{"compound": "Ba2Mg12Si7", "space_group": "P-6, No. 174", "method": "r²SCAN", "average QTAIM atomic volume of Ba [Å^3]": 27.6, "average QTAIM atomic volume of Mg [Å^3]": 7.2, "average QTAIM atomic volume of Si [Å^3]": 45.5}
{"compound": "Cl6Mg2V", "space_group": "C2/m, No. 12", "method": "HSE", "calculated min. direct gap [eV]": 4.62}